Calculated properties

crystal; case; method; remark; most positive stable charge state [e]; lowest charge at which the defect is stable [e]
hexagonal gallium nitride; O–Ge complex (O_{N}–Ge_{Ga}); DFT-HSE06; shallow levels aren't counted; 2; 0